- Bi13O20 (bismuth oxide) in I23, (1 1 0) face, outermost layer a half-occupied layer of Bi, subsurface 3 O, from the bulk band edges: HSE surface electron affinity χ 3.83 eV
- SrGa2As2 in P2/m, (001) surface, ending in Ga over As, from the bulk band edges: r²SCAN surface electron affinity χ 3.24 eV
- Sr4CN4 in Pnma, (1 0 1) face, outermost layer Sr, subsurface N, N (out of CN), Sr, C (out of CN) and 2 N, from the bulk band edges: HSE surface electron affinity χ 0.41 eV
- anatase (TiO2), (1 0 1) face, thickness t = 3.5 Å: GGA-PBEsol surface electron affinity χ 4.72 eV [observed: TiO2 (anatase, I41/amd): surface electron affinity = 3.9 eV]
- CaZnO2 (calcium zinc oxide) in Pnma, (1 0 0) face, outermost layer O, subsurface CaZn, from the bulk band edges: HSE surface electron affinity χ 4.16 eV
- LaAsO3 in P21/m, (1 1 -1) face, outermost layer O, subsurface AsO, from the bulk band edges: HSE surface electron affinity χ 2.09 eV
- half-Heusler PdScSb in F-43m, (1 0 0) face, outermost layer ScSb, subsurface Pd, from the bulk band edges: r²SCAN surface electron affinity χ 3.41 eV
- Be2Sn2AsP3 in C2, (11-1) surface, ending in P over BeSn, from the bulk band edges: r²SCAN surface electron affinity χ 4.27 eV
- InGa2Al2P5 in Cm, (010) surface, 3.9 Å film: HISS surface electron affinity χ 3.48 eV
- ordered Hg0.5Zn0.5Te in I-42d, (1 1 0) face, outermost layer Te, subsurface HgZn, from the bulk band edges: HSE surface electron affinity χ 4.38 eV
- MgBe2Te3 (magnesium beryllium telluride) in Cc, (0 1 0) face, thickness t = 12.6 Å: r2SCAN+D3(BJ) surface electron affinity χ 3.03 eV
- Fe2O(SO4)2 in C2/m, (110) surface, ending in half a plane of O over O, S, half a plane of O and Fe, from the bulk band edges: r2SCAN+U surface electron affinity χ 6.24 eV
- AlNbO4 in C2/c, (110) surface, 8.6 Å film: vdW-DF3-opt2 surface electron affinity χ 4.36 eV
- Ni5O8 (nickel oxide) in C2/m, (1 0 0) face, thickness t = 4.5 Å: PBEsol+SOC (remark: not the ground state) surface electron affinity χ 5.13 eV
- AgMg2GaS4 (silver magnesium gallium sulfide) in I-42m, (0 0 1) face, outermost layer a half-occupied layer of Mg, subsurface 2 S, from the bulk band edges: HSE surface electron affinity χ 4.60 eV
- Te2SO7 in Pmn21, (110) surface, ending in O over 2 O, from the bulk band edges: r2SCAN+rVV10 surface electron affinity χ 4.37 eV
- SrRh2O6 in P-31m, (10-11) surface, ending in 2 O over Rh, from the bulk band edges: r²SCAN surface electron affinity χ 5.66 eV
- GaB3N2P2, sheet: r²SCAN (remark: doubtful) electron affinity χ 3.43 eV
- SrTaF7 in P21/m, (010) surface, ending in F over F and SrTaF3, from the bulk band edges: r²SCAN surface electron affinity χ 3.60 eV
- BaFe2P2O7F2 in Pmmn, (1 0 0) face, outermost layer a half-occupied layer of Fe, subsurface 2 O, from the bulk band edges: r2SCAN+U surface electron affinity χ 1.83 eV
- ordered CaSe0.8S0.2 in Immm, (1 0 5) face, outermost layer Ca5Se4S, subsurface Ca5Se4S, from the bulk band edges: HSE surface electron affinity χ 2.20 eV
- ordered GeSe0.5S0.5 in P21/m, (0 0 1) face, outermost layer Ge, subsurface S, from the bulk band edges: r2SCAN+rVV10 surface electron affinity χ 3.69 eV
- GdP5 in P21/m, (010) surface, ending in P over P, P and P, from the bulk band edges: r²SCAN surface electron affinity χ 5.03 eV
- Sr4Mn3O10 in Cmce, (010) surface, ending in O over Sr and Mn, from the bulk band edges: HSE surface electron affinity χ 1.29 eV
- cuprite (Cu2O), (3 1 1) face, thickness t = 6.4 Å: vdW-DF surface electron affinity χ 4.12 eV [observed: Cu2O (cuprite, Pn-3m): surface electron affinity = 3.1 eV (300 K, approximate)]
- Ag2HgGeTe2Se2 in C2, (100) surface, ending in Ag over Te, from the bulk band edges: HSE surface electron affinity χ 4.56 eV
- MgBi2O4 (magnesium bismuth oxide) in C2/m, (0 1 0) face, thickness t = 8.4 Å: HSE surface electron affinity χ 2.63 eV
- Ba3MoO6 (barium molybdenum oxide) in C2/m, (1 0 0) face, outermost layer O, subsurface Ba, from the bulk band edges: r²SCAN surface electron affinity χ 1.55 eV
- PbSn2Te3 in Immm, (010) surface, 12.7 Å film: SCAN surface electron affinity χ 3.58 eV
- SnGe7Te8 in R3m, (01-15) surface, ending in Sn over 3 Ge, from the bulk band edges: r2SCAN+rVV10 surface electron affinity χ 3.98 eV
- Li8PbO6 (lithium lead oxide) in R-3, (0001) face, outermost layer 3 Li, subsurface 3 O, from the bulk band edges: HSE surface electron affinity χ 0.89 eV
- Sr2Sb2O7 weberite, (0 0 1) face, outermost layer a half-occupied layer of O, subsurface a half-occupied layer of Sr2Sb2, a half-occupied layer of O and O, from the bulk band edges: r²SCAN surface electron affinity χ 4.09 eV